[PBEsol] sodium hydrogen sulfide in I4/m, No. 87: frequency of the lowest Γ-point optical mode (negative values denote imaginary frequencies) = 38.44 1/cm, ε_∞ (isotropic average) = 3.796, long-wavelength index of refraction (isotropic average) = 1.948, birefringence n_∥ − n_⊥ relative to the optic axis = -0.145
[LDA] VRh3 in Pm-3m, No. 221, -2.4% strain applied along the [001] axis: frequency of the lowest Γ-point optical mode (negative values denote imaginary frequencies) = 139.5 1/cm
[r2SCAN] Co0.49Fe0.33Nb0.18 glass (remark: a learned potential made the glass): harmonic phonon specific heat at 100 K = 0.222 kJ/(kg K), harmonic phonon specific heat at 150 K = 0.294 kJ/(kg K), harmonic phonon specific heat at 200 K = 0.330 kJ/(kg K), harmonic phonon specific heat at 250 K = 0.349 kJ/(kg K), harmonic phonon specific heat at room temperature = 0.360 kJ/(kg K), harmonic phonon specific heat at 400 K = 0.372 kJ/(kg K)
[r2SCAN] Sr3Sn2Si2 in Immm: volume per atom = 30 Å³ per atom
[r2SCAN] PtIn6Si2O9 in Fm-3m, No. 225: phonon free energy F_ph(50 K) = 63 meV/atom, phonon free energy F_ph(100 K) = 60 meV/atom, phonon free energy F_ph(200 K) = 48 meV/atom, phonon free energy F_ph(298 K) = 28 meV/atom, phonon free energy F_ph(600 K) = -70 meV/atom, phonon free energy F_ph(1000 K) = -255 meV/atom
[HSE06] Mn3Rh2Te8 in C2/m: computed band gap = 0.0 eV
[r2SCAN] Rb2KZrSeClF4 in Imm2, No. 44: volume per atom = 26 Å³ per atom
[r2SCAN+rVV10 with HSE06 band edges] film of Sc(0001) on β-gallia-type Ga2O3(100): barrier height Φ_Bn = -0.12 eV
[HSE06] Be2LiGaSe4 in I-42m, No. 121: theoretical density = 4.317 g/cm^3, mean nearest-neighbour (NN) spacing = 2.304 Å, length of lattice vector a = 5.389 Å, length of lattice vector c = 10.88 Å, mean Li-site bond distance (CN = 4) = 2.432 Å
[r2SCAN] ThNiSi in I41md, No. 109: highest phonon energy ħω_max = 44 meV
[r2SCAN] ScHf3Si4 in Pm, (100) surface, ending in HfSi over Si and, on the other side, ending in ScSi over Si: avg. surface energy γ_s = 1.75 J m-2, mean tensile surface stress τ (in-plane average) = 0.9 N/m
[r2SCAN] LaScCu2Si2 in P-3m1, No. 164: theoretical density = 5.52 g/cm^3, decomposition energy ΔE_d (compound minus competing phases) = -10 meV/atom, DOS at the Fermi level = 0.34 per eV per atom
[r2SCAN+rVV10 shifted to the HSE06 gap] C3HAg2N3O3 in C2/c: static index of refraction (electronic only) = 1.98, electronic contribution to the dielectric constant = 3.92, refractive index n (λ = 589 nm) = 2.04, static electronic birefringence = 0.307, birefringence Δn at 589 nm = 0.318, V_d = 23
[r2SCAN + spin-orbit coupling] NbRhGe in Pnma, No. 62 (remark: The undoped crystal's own electrons and holes change the coefficient by 10 μV/K or more up to 10²¹ per cm³ at 300 K, up to 10²¹ at 600 K and up to 10²¹ at 900 K, and the second set's often at heavier doping and lower temperature too. Those values hang on the overlap, and on giving electrons and holes the same relaxation time. HSE06 gives these bands no gap): S_c (undoped, 300 K) = 18 μV K⁻¹, S_c (undoped, 600 K) = 14 μV K⁻¹, S_c (undoped, 900 K) = 9 μV K⁻¹
[PBEsol+DMFT] TaMoSi2As2 in P4mm, No. 99: largest local d moment surviving at long times in the paramagnet = 0.128 μB, largest unscreened (instantaneous) d-shell local moment = 1.729 μB, quasiparticle mass renormalization = 1.064
[r2SCAN] Y3NiAg in C2/m, No. 12: PDOS(E_F) of yttrium 4d orbitals per eV per atom of Y = 1.05, PDOS(E_F) of nickel 3d orbitals per eV per atom of Ni = 0.32, PDOS(E_F) of silver 4d orbitals per eV per atom of Ag = 0.054
[PBEsol] Na2AgSn in F-43m, No. 216: compression modulus = 37 GPa
[r2SCAN] Ta2FeNiSn2 in I-42d: volume per atom = 17 Å³ per atom
[r2SCAN+rVV10] tetragonal Ti2N(110) grown on cubic GeTe(111) (remark: this method failed a lab check: work of separation): work of separation (WoS) = 3.24 J m-2
[r2SCAN] CaIrSiO6 in P-31c, No. 163: average iridium spin moment with its induced spin polarisation included = 3 μB
[DD-RSH-CAM] MgZn2(AsO4)2 in P21/c, No. 14, As-site vacancy (remark: further charges may be stable): (−/+) charge transition level above the VBM = 4.15 eV, (−/+) charge transition level below the CBM = 3.25 eV, (2−/−) charge transition level above the VBM = 4.51 eV, (2−/−) charge transition level below the CBM = 2.89 eV
[r2SCAN] ThRu2 in Fd-3m, (111) surface, ending in Ru over Th: work function Φ = 3.4 eV
[r2SCAN] Pb3GeS3Se in R3m, on the lattice of Pb3SnS3Se: electron effective mass m* = 0.22 m0
[r2SCAN + spin-orbit coupling] KYHP3O10 in P-1, No. 2, electrons: S at carrier concentration 1e+18 cm⁻³ and T = 600 K = -505 μV K⁻¹, S at carrier concentration 1e+19 cm⁻³ and T = 600 K = -309 μV K⁻¹, S at carrier concentration 1e+20 cm⁻³ and T = 600 K = -132 μV K⁻¹, S at carrier concentration 1e+21 cm⁻³ and T = 600 K = -5 μV K⁻¹